Computed values

Cu4Sn3Bi (Pmm2) by SevenNet-l3i5 (machine-learned potential) => enthalpy of formation 0.0 eV per atom
SrGe₄Se₅ (Immm) by LDA (remark: doubtful: it includes the strain energy of another functional's geometry) => enthalpy of formation -0.5 eV per atom
W₂AgO₂Br₆ (Cm) by r2SCAN+U+rVV10 => enthalpy of formation -0.9 eV per atom
Np₃AcCs₂O₁₂ (C2/m) by r2SCAN => enthalpy of formation -3.0 eV per atom